First-principles data

Formula & Space group & Method & avg. distance from Al to its 14 NNs [Å] \\
\hline
Ti5AlMo3Ni3 & Cmm2, No. 35 & r²SCAN & 2.824 \\